DFT results

rhombohedral Bi<sub>2</sub>Se<sub>3</sub>, Bi 4f7/2 core level / HSE06 / core-electron binding energy (CEBE) measured from the VB top 156.22 eV
TiLa<sub>2</sub>O<sub>5</sub> (space group Pnma), La 3d5/2 core level / HSE06 / core-electron binding energy (CEBE) measured from the VB top 826.77 eV